Computed values

Q: What does r2SCAN give for Sn2Pt (P21/c, monoclinic)?
A: The 400–700 nm absorption cross section per volume of a sphere in water in the small-particle limit is 13 μm²/μm³ and the 700–1350 nm absorption cross section per volume of a sphere in water in the small-particle limit is 5.7 μm²/μm³.

Q: What does r2SCAN give for Cu3Ni (Pmmm, orthorhombic)?
A: The 400–700 nm absorption cross section per volume of a sphere in water in the small-particle limit is 19 μm²/μm³ and the 700–1350 nm absorption cross section per volume of a sphere in water in the small-particle limit is 4.3 μm²/μm³.

Task: estimate the r2SCAN result for niobium gallium carbide (R3m, rhombohedral).
Answer: 400–700 nm absorption cross section per volume of a sphere in water in the small-particle limit 12 μm²/μm³ and 700–1350 nm absorption cross section per volume of a sphere in water in the small-particle limit 4.9 μm²/μm³

Q: What does r2SCAN give for In2Au2Pd (R-3m, rhombohedral)?
A: The 400–700 nm absorption cross section per volume of a sphere in water in the small-particle limit is 18 μm²/μm³ and the 700–1350 nm absorption cross section per volume of a sphere in water in the small-particle limit is 4.6 μm²/μm³.

Q: What does r2SCAN give for Sn4CuPd3La2 (P-4m2, tetragonal)?
A: The 400–700 nm absorption cross section per volume of a sphere in water in the small-particle limit is 22 μm²/μm³ and the 700–1350 nm absorption cross section per volume of a sphere in water in the small-particle limit is 7.8 μm²/μm³.

Q: What does r2SCAN give for Zr (Ibam)?
A: The 400–700 nm absorption cross section per volume of a sphere in water in the small-particle limit is 12 μm²/μm³ and the 700–1350 nm absorption cross section per volume of a sphere in water in the small-particle limit is 3.8 μm²/μm³.

Task: estimate the r2SCAN result for Tc2LaC2 (Fddd, orthorhombic).
Answer: 400–700 nm absorption cross section per volume of a sphere in water in the small-particle limit 12 μm²/μm³ and 700–1350 nm absorption cross section per volume of a sphere in water in the small-particle limit 4.2 μm²/μm³

Q: What does r2SCAN give for HfAu2 (I4/mmm)?
A: The 400–700 nm absorption cross section per volume of a sphere in water in the small-particle limit is 11 μm²/μm³ and the 700–1350 nm absorption cross section per volume of a sphere in water in the small-particle limit is 5.8 μm²/μm³.

Task: estimate the r2SCAN result for Pt2IrMg3 (Cmmm, orthorhombic).
Answer: 400–700 nm absorption cross section per volume of a sphere in water in the small-particle limit 20 μm²/μm³ and 700–1350 nm absorption cross section per volume of a sphere in water in the small-particle limit 3.9 μm²/μm³

Task: estimate the r2SCAN result for MoW3Nb4 (Pmmm, orthorhombic).
Answer: 400–700 nm absorption cross section per volume of a sphere in water in the small-particle limit 12 μm²/μm³ and 700–1350 nm absorption cross section per volume of a sphere in water in the small-particle limit 3.9 μm²/μm³

Q: What does r2SCAN give for Ir4WTa3 (Pmmm, orthorhombic)?
A: The 400–700 nm absorption cross section per volume of a sphere in water in the small-particle limit is 8.6 μm²/μm³ and the 700–1350 nm absorption cross section per volume of a sphere in water in the small-particle limit is 7.0 μm²/μm³.

Task: estimate the r2SCAN result for Pd2MgY (Fm-3m, cubic).
Answer: 400–700 nm absorption cross section per volume of a sphere in water in the small-particle limit 39 μm²/μm³ and 700–1350 nm absorption cross section per volume of a sphere in water in the small-particle limit 2.3 μm²/μm³

Task: estimate the r2SCAN result for BiPd3 (I4/mmm, tetragonal).
Answer: 400–700 nm absorption cross section per volume of a sphere in water in the small-particle limit 17 μm²/μm³ and 700–1350 nm absorption cross section per volume of a sphere in water in the small-particle limit 4.8 μm²/μm³

Q: What does r2SCAN give for IrSrBN (P4/nmm, tetragonal)?
A: The 400–700 nm absorption cross section per volume of a sphere in water in the small-particle limit is 37 μm²/μm³ and the 700–1350 nm absorption cross section per volume of a sphere in water in the small-particle limit is 4.8 μm²/μm³.

Q: What does r2SCAN give for Al3Zr3Si2 (P-62m, hexagonal)?
A: The 400–700 nm absorption cross section per volume of a sphere in water in the small-particle limit is 11 μm²/μm³ and the 700–1350 nm absorption cross section per volume of a sphere in water in the small-particle limit is 4.4 μm²/μm³.

Q: What does r2SCAN give for PdZr5Sb3 (P63/mcm, hexagonal)?
A: The 400–700 nm absorption cross section per volume of a sphere in water in the small-particle limit is 15 μm²/μm³ and the 700–1350 nm absorption cross section per volume of a sphere in water in the small-particle limit is 5.5 μm²/μm³.

Task: estimate the r2SCAN result for Co2NbTa3 (Fmm2, orthorhombic).
Answer: 400–700 nm absorption cross section per volume of a sphere in water in the small-particle limit 11 μm²/μm³ and 700–1350 nm absorption cross section per volume of a sphere in water in the small-particle limit 3.4 μm²/μm³

Task: estimate the r2SCAN result for Al2AgMgBa (Imm2, orthorhombic).
Answer: 400–700 nm absorption cross section per volume of a sphere in water in the small-particle limit 18 μm²/μm³ and 700–1350 nm absorption cross section per volume of a sphere in water in the small-particle limit 6.0 μm²/μm³

Q: What does r2SCAN give for Al11Mg3 (Immm, orthorhombic)?
A: The 400–700 nm absorption cross section per volume of a sphere in water in the small-particle limit is 4.4 μm²/μm³ and the 700–1350 nm absorption cross section per volume of a sphere in water in the small-particle limit is 1.6 μm²/μm³.

Q: What does r2SCAN give for GaAg6Mg (P4/mmm, tetragonal)?
A: The 400–700 nm absorption cross section per volume of a sphere in water in the small-particle limit is 25 μm²/μm³ and the 700–1350 nm absorption cross section per volume of a sphere in water in the small-particle limit is 1.8 μm²/μm³.

Task: estimate the r2SCAN result for Ru2MoGa (Fm-3m).
Answer: 400–700 nm absorption cross section per volume of a sphere in water in the small-particle limit 5.1 μm²/μm³ and 700–1350 nm absorption cross section per volume of a sphere in water in the small-particle limit 2.4 μm²/μm³

Q: What does r2SCAN give for Ga3NiY2 (Cm, monoclinic)?
A: The 400–700 nm absorption cross section per volume of a sphere in water in the small-particle limit is 15 μm²/μm³ and the 700–1350 nm absorption cross section per volume of a sphere in water in the small-particle limit is 5.7 μm²/μm³.

Q: What does r2SCAN give for AgFe4Zr5 (P4/mmm, tetragonal)?
A: The 400–700 nm absorption cross section per volume of a sphere in water in the small-particle limit is 13 μm²/μm³ and the 700–1350 nm absorption cross section per volume of a sphere in water in the small-particle limit is 5.1 μm²/μm³.

Q: What does r2SCAN give for RhMoTaTi (F-43m, cubic)?
A: The 400–700 nm absorption cross section per volume of a sphere in water in the small-particle limit is 7.5 μm²/μm³ and the 700–1350 nm absorption cross section per volume of a sphere in water in the small-particle limit is 3.0 μm²/μm³.